DFT results

- RaCoAm2S5 in I4/mcm: DFT (r2SCAN) theoretical band gap 0.00 eV
- La2B3C2 in P2/m: DFT (r2SCAN) mean interband ε2 from 800 to 2500 nm 21
- Sr2Pd4Zn3In in P-4m2: DFT (r2SCAN) quadrupole coupling size (In) 48.4 MHz, highest NQR line (In) 8.07 MHz
- C24H24CoN6O4 in P-1: r2SCAN+rVV10 bulk over shear modulus 2.36, longitudinal sound speed 4.45 km/s, transverse sound speed 2.32 km/s, mean sound speed 2.59 km/s, Debye temperature 376 K, minimum lattice thermal conductivity 1.2 W/(m K)
- ordered Cd0.25Hg0.25Zn0.5Se in Cm, ε = +2% along [100], all other strain components zero: Stillinger-Weber (force field) lowest optical phonon at the zone centre (negative if imaginary) 60.10 cm⁻¹
- Ba4Rh3Cu in Pmm2: DFT (r2SCAN) field gradient Vzz (Cu) -4.75 ×10²¹ V/m², field gradient's asymmetry (Cu) 0.26, quadrupole coupling size (Cu) 25.2 MHz, highest NQR line (Cu) 12.8 MHz
- Sr6Ti3MoO14 in Pmm2: r2SCAN+U bulk modulus 155 GPa
- Mg2RhIn2 in Ibam: DFT (r2SCAN) resistivity times mean free path along worst axis 19.5 ×10⁻¹⁶ Ω m²
- Rb2K3TlF6 in C2/m: r2SCAN shifted to the HSE06 gap refractive index at 589 nm (at 21° from c) 1.55, refractive index at 589 nm (at 34° from a) 1.55, refractive index at 589 nm (along b) 1.56
- Ti5PtSb3 in P63/mcm: DFT (r2SCAN) wavelength (dip in reflectance) 410 nm, reflectance (dip in reflectance) 41 %
- Li2CaYPd2PbBi in P-4m2: r2SCAN+rVV10 formation energy -0.71 eV per atom
- Hg3Te2Se in Imm2: r2SCAN+rVV10 theoretical band gap 0.00 eV
- a-Zr0.64Al0.36O1.82: DFT (r2SCAN) (remark: a learned potential made the glass) static dielectric constant 18.254
- KTlO2 in R-3m, substitutional cadmium impurity at the thallium site (Cd_Tl), site fraction 1/13: DFT (r2SCAN) substitution energy 0.60 eV
- SrMg2O3 in Immm, (010) facet, outermost layer SrMg2O3, subsurface SrMg2O3, from the bulk band edges: DFT (r2SCAN) surface ionization energy 4.97 eV
- Y2CoNiSn4 in Pm: DFT (r2SCAN) mean Bader basin volume (Y) 17.2 Å³, mean Bader basin volume (Co) 17.2 Å³, mean Bader basin volume (Ni) 17.2 Å³, mean Bader basin volume (Sn) 26.9 Å³
- Ca2InMoO6 in P21/c: r2SCAN+U bulk over shear modulus 2.15, longitudinal sound speed 7.07 km/s, transverse sound speed 3.79 km/s, mean sound speed 4.23 km/s, Debye temperature 545 K, minimum lattice thermal conductivity 1.5 W/(m K)
- LaPtAuIn2 in P4/nmm: DFT (r2SCAN) permittivity at 633 nm (ε1) -5.7, permittivity at 633 nm (ε2) 14
- CuIn3Sb2Te2 in P-4m2: WC (remark: doubtful: it includes the strain energy of another functional's geometry) formation energy -0.10 eV per atom
- Sr5NpN5 in C2: DFT (r2SCAN) formation energy -1.01 eV per atom
- Sr2B2O5 in P-1: DFT (r2SCAN) elastic constant (C24) 1.0 GPa, elastic constant (C25) 3.0 GPa, elastic constant (C26) -33.4 GPa, elastic constant (C34) 16.0 GPa, elastic constant (C35) 15.3 GPa, elastic constant (C36) -5.4 GPa
- ordered Cs0.5Rb0.5InI4 in R-3: r2SCAN+rVV10 quadrupole coupling size (Rb) 0.210 MHz, highest NQR line (Rb) 0.105 MHz, field gradient Vzz (In) -1.37 ×10²¹ V/m², field gradient's asymmetry (In) 0.00, quadrupole coupling size (In) 25.6 MHz, highest NQR line (In) 4.27 MHz
- ordered Sr0.9375Ca0.0625GeO3 in Fm-3m: r2SCANh theoretical band gap with spin-orbit coupling 2.03 eV, density 6.28 g/cm³, energy above competing phases 83 meV/atom
- rock-salt CdS in Fm-3m, +1% biaxial strain in the (111) plane: DFT (PBEsol) energy relative to the unstrained cell 1.573 meV/atom, mean in-plane stress, positive in tension 1.293 GPa